Simulation summary

PET-OMAD-S (machine-learned potential) run on tetragonal Mo2 Nb1 Si8 W1 [I-4m2, no. 119] finished: unit cell volume (24 atoms) = 325.7 Å³
PET-MAD-S 1.6 (machine-learned potential) run on rhombohedral AISe (AgInSe₂) [R-3m, no. 166] finished: unit-cell volume (hexagonal axes, Z = 3) = 269.4 Å³, volume per atom = 22.45 Å³
SevenNet-l3i5 (machine-learned potential) run on trigonal Pb3 Se5 Te1 Zn3 [P3m1, no. 156] finished: conventional cell volume (Z = 1) = 383.4 Å³
PET-OMat-S (machine-learned potential) run on tetragonal Ga5 Mn2 [P4/mbm, no. 127] finished: unit cell volume = 208.6 Å³, number of formula units Z = 2
PET-OMAD-S (machine-learned potential) run on rhombohedral Br6 In1 Rb2 Sc1 [R-3, no. 148] finished: unit cell volume (hexagonal axes) = 1063 Å³, number of atoms in the cell = 30, volume per atom = 35.44 Å³
r²SCANh run on orthorhombic N2 O1 Zr2 [Ibca, no. 73] finished: volume of the conventional unit cell = 1037 Å³, number of atoms in the cell = 80
DFT (PBEsol) run on Co5Al4Ge [P4/mmm] finished: volume of the conventional unit cell = 113.7 Å³, number of atoms in the cell = 10
PET-OMat-S (machine-learned potential) run on orthorhombic tungsten tetraboride (WB₄) [Immm, no. 71] finished: unit-cell volume = 85.89 Å³, number of atoms in the cell = 10
r2SCAN meta-GGA run on orthorhombic Ce1 N8 Ta1 Y5 [Immm, no. 71] finished: conventional cell volume (30 atoms) = 450.6 Å³
r2SCAN meta-GGA run on rhombohedral Co1 Lu2 Ni3 [R-3m, no. 166] finished: cell volume V (hexagonal axes, Z = 3) = 262.9 Å³
r2SCAN meta-GGA run on Th2GeTe [R-3m] finished: conventional cell volume (hexagonal axes) = 363.5 Å³, number of formula units Z = 3
HISS run on monoclinic O10 P2 Sr2 U1 [C2/m, no. 12] finished: unit cell volume (Z = 2) = 423.4 Å³
PET-MAD-S 1.6 (machine-learned potential) run on orthorhombic Pt2 Ta1 [Cmcm, no. 63] finished: cell volume V (12 atoms) = 193.3 Å³
PBE+U run on trigonal Ba5 Ni1 O12 Sn3 [P31m, no. 157] finished: unit cell volume = 355.1 Å³, number of atoms in the cell = 21
SevenNet-0 (machine-learned potential) run on orthorhombic Ir1 Mo2 O8 Ru1 [Cmmm, no. 65] (remark: doubtful: it relaxed to a cell whose proportions differ from the given one's by over 8%) finished: cell volume = 275.1 Å³, number of formula units Z = 2
SevenNet-l3i5 (machine-learned potential) run on rhombohedral B1 Be2 Cl2 K1 O3 [R32, no. 155] finished: unit cell volume (hexagonal axes, Z = 3) = 455.7 Å³, volume per atom = 16.88 Å³
MACE-MPA-0 (machine-learned potential) run on tetragonal Ge2 Pd2 U1 [I4/mmm, no. 139] (remark: not the ground state) finished: cell volume (Z = 2) = 184.1 Å³
PET-OMat-S (machine-learned potential) run on tetragonal C2 Co1 Ni4 Ru1 Zn2 [I4/mmm, no. 139] finished: unit-cell volume = 220.4 Å³, number of atoms in the cell = 20
r2SCAN meta-GGA run on monoclinic Pt1 Te5 [P2₁/m, no. 11] finished: volume of the unit cell (Z = 2) = 366.0 Å³
r2SCAN meta-GGA run on tetragonal N2 Ta1 V1 Zr2 [P4mm, no. 99] finished: unit-cell volume (6 atoms) = 81.62 Å³
r2SCAN meta-GGA run on orthorhombic O32 Sr23 Y1 Zr4 [Cmmm, no. 65] finished: unit cell volume (120 atoms) = 2071 Å³
r²SCAN+D4 run on tetragonal Hf3 Po2 Ti1 [P4mm, no. 99] finished: unit cell volume = 153.7 Å³, number of atoms in the cell = 6
MS0 run on ZrS [F-43m] finished: volume of the conventional unit cell = 189.5 Å³, number of formula units Z = 4
CHGNet 0.3.0 (machine-learned potential) run on L12 Pt3Ga [Pm-3m] finished: cell volume = 61.46 Å³, number of atoms in the cell = 4, volume per atom = 15.36 Å³
r2SCAN meta-GGA run on hexagonal Bi1 Rb1 Sn1 [P6₃mc, no. 186] finished: unit cell volume (6 atoms) = 247.0 Å³
DFT (PBEsol) run on orthorhombic Cd1 Hg2 S5 Zn2 [Imm2, no. 44] finished: unit-cell volume = 452.2 Å³, number of formula units Z = 2, volume per atom = 22.61 Å³
rigid-ion Morse (force field) run on Mg3ZnTi2O8 [R-3m] finished: volume of the unit cell (hexagonal axes) = 450.5 Å³, number of atoms in the cell = 42
r2SCAN meta-GGA run on hexagonal Al1 Sb3 Zr5 [P6₃/mcm, no. 193] finished: volume of the unit cell (Z = 2) = 382.1 Å³
MS-B86bl run on tetragonal Cu1 Mg1 S1 Te1 [P4/mmm, no. 123] finished: volume of the conventional unit cell = 80.00 Å³, number of atoms in the cell = 4
r2SCAN meta-GGA run on tetragonal rhodium(II) oxide (RhO) [P4₂/mmc, no. 131] finished: unit-cell volume = 45.32 Å³, number of atoms in the cell = 4
DFT (PBEsol) run on hexagonal strontium digallide (SrGa₂) [P6/mmm, no. 191] finished: cell volume (Z = 1) = 75.14 Å³
DFT (PBEsol) run on tetragonal Al1 In3 P4 [I-42m, no. 121] finished: unit-cell volume = 766.3 Å³, number of atoms in the cell = 32